DFT results

CaNiPd₆ [Fm3̄m] / DFT-r2SCAN / unit cell volume (Z = 4): 492.2 Å³
Sr₃PBr₃ [Pm3̄m] / r2SCAN+SOC / unit cell volume (Z = 1): 238.2 Å³
Ba2NiLi [R3m] / DFT-HSE06 / unit cell volume (hexagonal axes): 452.5 Å³ / number of formula units Z: 3 / volume per atom: 37.71 Å³
GeS₂ [P4₂/nmc] / PBE+D3(BJ) / unit cell volume: 131.2 Å³ / number of formula units Z: 2
GeSi₄C [P3m1] / DFT-PBEsol / unit cell volume (6 atoms): 102.7 Å³
full-Heusler TiRu₂Al / DFT-r2SCAN / unit cell volume (16 atoms): 221.8 Å³
PaOF₃ [R3̄c] / r2SCAN+rVV10 / unit cell volume (hexagonal axes, Z = 6): 371.7 Å³ / volume per atom: 12.39 Å³
body-centered cubic Mo / DFT-PBE / unit cell volume: 31.58 Å³ / number of atoms in the cell: 2 / volume per atom: 15.79 Å³
Sc2Pd3Au4 [C2/m] / PET-MAD-S 1.6 (machine-learned potential) / unit cell volume: 305.2 Å³ / number of formula units Z: 2
HfZr₂CN₂ [Immm] / DFT-r2SCAN / unit cell volume (12 atoms): 146.9 Å³
thortveitite (Sc₂Si₂O₇) / optB86b-vdW / unit cell volume (22 atoms): 255.6 Å³
Ti₃Ga [Pmmn] / DFT-r2SCAN / unit cell volume (Z = 2): 130.1 Å³
klockmannite CuSe / DFT-PBEsol / unit cell volume: 232.6 Å³ / number of atoms in the cell: 12
GaGeAsSe [P3̄m1] / r2SCAN+rVV10 / unit cell volume (Z = 2): 195.5 Å³ / volume per atom: 24.44 Å³
MgIn₂Y₃Zn₃ [Amm2] / DFT-r2SCAN / unit cell volume (18 atoms): 399.6 Å³
PtBeSi [I4̄2d] / DFT-r2SCAN / unit cell volume: 339.1 Å³ / number of atoms in the cell: 24 / volume per atom: 14.13 Å³
Ba₃TiSn₂O₉ [P3̄m1] / SevenNet-l3i5 (machine-learned potential) / unit cell volume (15 atoms): 212.1 Å³
SrBPO5 [P3121] / DFT-r2SCAN / unit cell volume (Z = 3): 278.4 Å³ / volume per atom: 11.60 Å³
Pu₂OCl₃ [C2/m] / DFT-r2SCAN / unit cell volume: 588.0 Å³ / number of atoms in the cell: 24 / volume per atom: 24.50 Å³
ScInSi₂O₇ [C2] / DFT (LDA) / unit cell volume (Z = 2): 251.7 Å³
HgPBr [Cm] / DFT (LDA) / unit cell volume (Z = 2): 152.9 Å³ / volume per atom: 25.48 Å³
Cs4WF10 [I4] / DFT-r2SCAN / unit cell volume: 695.1 Å³ / number of formula units Z: 2
PdGa2 [Fm-3m] / DFT (LDA) / unit cell volume: 199.2 Å³ / number of formula units Z: 4
Hf₃Rh₂In₃ [P6̄2m] / DFT-r2SCAN / unit cell volume (8 atoms): 156.2 Å³ / volume per atom: 19.52 Å³
Co₆CuGa₅ [Immm] / DFT-r2SCAN / unit cell volume (24 atoms): 279.1 Å³
ScNi₄Cu [F4̄3m] / HISS / unit cell volume (Z = 4): 293.0 Å³
As2O3 [Pnma] / r2SCAN+D3(BJ) / unit cell volume (20 atoms): 280.9 Å³
Cs3Bi2Br9 [P-3m1] / DFT-PBEsol / unit cell volume: 532.6 Å³ / number of formula units Z: 1
BaNaBiS₃ [P2₁/m] / DFT-r2SCAN / unit cell volume (12 atoms): 324.7 Å³ / volume per atom: 27.06 Å³
Cr₂Sn₃Si [C2] / DFT-PBEsol (remark: not the ground state) / unit cell volume: 217.0 Å³ / number of atoms in the cell: 12 / volume per atom: 18.08 Å³
Y₁₆Bi₁₅CrO₄₈ [P1] / DFT-r2SCAN / unit cell volume (Z = 1): 1271 Å³
Mn(SO₄)F [C2/c] / DFT-r2SCAN / unit cell volume: 345.5 Å³ / number of formula units Z: 4